DFT results

PtTe2/SnSe2 monolayer
functional: r²SCAN+rVV10
rigid work of separation: 0.285 J m-2
interface distance d: 3.41 angstrom
contact work function: 4.38 eV
vacuum level change (sheet-covered minus bare surface): 0.842 eV

monoclinic Tb3ONSe2 (space group C2/m, no. 12), Se on the N site
functional: r²SCAN with HSE06 band edges
remark: further charges may be stable; 4f levels left out
charge-state transition level (0/+) referenced to the VBM: 2.88 eV
charge-state transition level (0/+) under the CBM: 0.06 eV